crystal	symmetry	system	method	remark	result
VCrW₆	No. 47	m/n superlattice, m = 1, n = 1	r2SCAN meta-GGA	-	E_form 0.0 eV/atom
NaRhF₆	No. 148	-	GGA-PBEsol	without LO-TO splitting	top zone-centre optical mode 640 cm-1
CdBeS₂	No. 122	H in an interstitial position (Hᵢ)	HSE06 hybrid DFT	-	(+1/-1) transition level above the valence band 2.28 eV; (+1/-1) transition level below the conduction band 1.24 eV
Sr₂AgAuAsPO₈	No. 38	-	r2SCAN meta-GGA	-	average high-frequency dielectric constant 3.536; n_avg (long-wavelength limit, mean over directions) 1.880
PuSb₄O₁₂	No. 204	-	r²SCAN shifted to the HSE06 gap	-	direct absorption onset at α = 10 μm⁻¹ 4.15 eV; α at 589 nm (direct transitions only) 0.00 per μm; ideal PCE at 0.5 μm absorber thickness (direct transitions only) 0.3 %
Ga₂Sb₄N₃As₃	No. 25	cell parameters taken from Ga₂Al₄N₃As₃	GGA-PBEsol	-	wavenumber of the lowest-lying optical phonon at the Brillouin zone centre (negative if imaginary) -168.2 cm-1
BaTaSbO₆	No. 163	-	r2SCAN meta-GGA	-	ab-plane hole mass 3.2 m₀; hole effective mass along c 2.2 m₀
MgTi₂S₄	No. 12	-	r2SCAN meta-GGA	-	mean local plus induced spin moment per Ti atom 0.99 μB
Ta₃B₂	No. 127	T = 300 K	r2SCAN meta-GGA	-	percentage ratio of third-order to harmonic forces under classical thermal sampling 9; percent of heat-carrying phonon scattering due to four-phonon processes 15; 100 × κ_C/(κ_P + κ_C) 0.00
Sn₄Si₇C	No. 156	-	vdW-DF	-	density of states within about 0.4 eV of the Fermi energy 0.128 states/eV per atom
Y4Rh3Ga16	P4/mmm	-	r2SCAN meta-GGA	-	bare intraband plasma frequency ħω_p 2.97 eV; minimum unscreened plasma energy over polarizations 2.09 eV; position of the lowest plasmon resonance 14.69 eV; plasmonic figure of merit −ε′/ε″ at 633 nm 0.00; solar absorptance α_s (opaque) 41 %; visible light transmittance of a 10 nm film 16 %
Cd₂ZnSe₂S	No. 36	-	r²SCAN+rVV10	-	u_rms(Cd) along a at 298 K 0.131 Å; √⟨u_b²⟩ of Cd at 298 K 0.136 Å; root-mean-square displacement of cadmium along the c axis at 298 K 0.143 Å; u_rms(Zn) along a at 298 K 0.124 Å; √⟨u_b²⟩ of Zn at 298 K 0.119 Å; root-mean-square displacement of zinc along the c axis at 298 K 0.121 Å
CaAuInAl	C2/m	-	r2SCAN meta-GGA	-	elastic stiffness constant C11 120 GPa; elastic stiffness constant C12 44.3 GPa; elastic stiffness constant C13 36.6 GPa; elastic stiffness constant C22 130 GPa; elastic stiffness constant C23 60.3 GPa; elastic stiffness constant C33 106 GPa
Ni₉Cu₂Ga	No. 123	-	r2SCAN meta-GGA	-	shear modulus μ 83.8 GPa; Young's modulus of elasticity 221 GPa; Poisson's ratio (μ) 0.32; ρ 9.27 g/cc; modulus of hydrostatic compression 204 GPa; universal anisotropy index (5G_V/G_R + K_V/K_R − 6) 1.4
RuCo₂Ni	No. 187	(11-20) slab, d_slab = 3.8 Å	HSE06 hybrid DFT	doubtful: the run may have ended in a false, metastable or unconverged electronic or spin state	total magnetic moment per atom 1.8 μB/atom
Nb₄MoGe₃	No. 140	-	r2SCAN meta-GGA	-	Nb 4d orbital occupancy per atom 4.3; occupied Nb 4d band center relative to the Fermi level -2.46 eV; Mo 4d orbital occupancy per atom 5.2; occupied Mo 4d band center relative to the Fermi level -2.80 eV; Ge 4s orbital occupancy per atom 1.2; occupied Ge 4s band center relative to the Fermi level -9.71 eV